HSE06 with spin–orbit coupling predicts that electrons in the conduction band of tetragonal Cu2S has a peak relaxation-time-normalized power factor at 300 K with S at least 100 μV K⁻¹ in absolute value of 2.5 ×10¹⁰ W/(m K² s) and a peak relaxation-time-normalized power factor at 600 K with S at least 100 μV K⁻¹ in absolute value of 13 ×10¹⁰ W/(m K² s).
HSE06 with spin–orbit coupling predicts that holes in Cs2CO3 (Pnma) (remark: The holes are so heavy that they may hop rather than move in bands, which the calculation assumes) has a maximum power factor per unit relaxation time (PF/τ) at 300 K of 4.9 ×10¹⁰ W/(m K² s), a maximum power factor per unit relaxation time (PF/τ) at 600 K of 3.7 ×10¹⁰ W/(m K² s) and a maximum power factor per unit relaxation time (PF/τ) at 900 K of 2.7 ×10¹⁰ W/(m K² s).
HSE06 with spin–orbit coupling predicts that p-type conduction in MgGa2TeO6 (C2/c) has a maximum power factor per unit relaxation time (PF/τ) at 300 K of 18 ×10¹⁰ W/(m K² s), a maximum power factor per unit relaxation time (PF/τ) at 600 K of 24 ×10¹⁰ W/(m K² s) and a maximum power factor per unit relaxation time (PF/τ) at 900 K of 24 ×10¹⁰ W/(m K² s).
HSE06 with spin–orbit coupling gives p-type conduction in K4I2O9 (P63/mmc) (remark: The holes are so heavy that they may hop rather than move in bands, which the calculation assumes) a maximum power factor per unit relaxation time (PF/τ) at 300 K of 4.5 ×10¹⁰ W/(m K² s), a maximum power factor per unit relaxation time (PF/τ) at 600 K of 4.5 ×10¹⁰ W/(m K² s) and a maximum power factor per unit relaxation time (PF/τ) at 900 K of 4.2 ×10¹⁰ W/(m K² s).
HSE06 with spin–orbit coupling gives electrons in the conduction band of Rb2CO3 (P21/c) a maximum power factor per unit relaxation time (PF/τ) at 300 K of 3.1 ×10¹⁰ W/(m K² s), a maximum power factor per unit relaxation time (PF/τ) at 600 K of 8.8 ×10¹⁰ W/(m K² s) and a maximum power factor per unit relaxation time (PF/τ) at 900 K of 16 ×10¹⁰ W/(m K² s).
HSE predicts that electrons in CsNdS2 (R-3m) has a maximum power factor per unit relaxation time (PF/τ) at 300 K of 11 ×10¹⁰ W/(m K² s), a maximum power factor per unit relaxation time (PF/τ) at 600 K of 31 ×10¹⁰ W/(m K² s) and a maximum power factor per unit relaxation time (PF/τ) at 900 K of 54 ×10¹⁰ W/(m K² s).
r2SCAN with spin–orbit coupling gives electrons in the conduction band of ordered InAs0.25P0.75 (P-43m) a maximum power factor per unit relaxation time (PF/τ) at 300 K of 0.95 ×10¹⁰ W/(m K² s), a maximum power factor per unit relaxation time (PF/τ) at 600 K of 2.6 ×10¹⁰ W/(m K² s) and a maximum power factor per unit relaxation time (PF/τ) at 900 K of 4.8 ×10¹⁰ W/(m K² s).
r2SCAN with spin–orbit coupling predicts that holes in Cu2Al2Te3Se (C2) has a maximum power factor per unit relaxation time (PF/τ) at 300 K of 7.2 ×10¹⁰ W/(m K² s), a maximum power factor per unit relaxation time (PF/τ) at 600 K of 27 ×10¹⁰ W/(m K² s) and a maximum power factor per unit relaxation time (PF/τ) at 900 K of 47 ×10¹⁰ W/(m K² s).
HSE06 with spin–orbit coupling predicts that electrons in the conduction band of BaGaNbO5 (C2/c) has a maximum power factor per unit relaxation time (PF/τ) at 300 K of 13 ×10¹⁰ W/(m K² s), a maximum power factor per unit relaxation time (PF/τ) at 600 K of 31 ×10¹⁰ W/(m K² s) and a maximum power factor per unit relaxation time (PF/τ) at 900 K of 49 ×10¹⁰ W/(m K² s).
r2SCAN with spin–orbit coupling predicts that electrons in Ca2ZnMoO6 (P21/c) has a maximum power factor per unit relaxation time (PF/τ) at 300 K of 9.5 ×10¹⁰ W/(m K² s), a maximum power factor per unit relaxation time (PF/τ) at 600 K of 15 ×10¹⁰ W/(m K² s) and a maximum power factor per unit relaxation time (PF/τ) at 900 K of 15 ×10¹⁰ W/(m K² s).
r2SCAN with spin–orbit coupling predicts that electrons in the conduction band of Mg2(BO3)F (Pnma) has a maximum power factor per unit relaxation time (PF/τ) at 300 K of 2.9 ×10¹⁰ W/(m K² s), a maximum power factor per unit relaxation time (PF/τ) at 600 K of 8.1 ×10¹⁰ W/(m K² s) and a maximum power factor per unit relaxation time (PF/τ) at 900 K of 15 ×10¹⁰ W/(m K² s).
r2SCAN with spin–orbit coupling gives p-type conduction in Bi2MgTe4 (R-3m) (remark: The undoped crystal's own electrons and holes change the coefficient by 10 μV/K or more up to 10¹⁹ per cm³ at 600 K and up to 10²⁰ at 900 K, and the second set's often at heavier doping and lower temperature too. Those values, of which some even have their sign reversed, hang on the gap, and on giving electrons and holes the same relaxation time. r2SCAN usually makes a gap too narrow. HSE06 gives these bands a gap of 0.32 eV) a maximum power factor per unit relaxation time (PF/τ) at 300 K of 14 ×10¹⁰ W/(m K² s).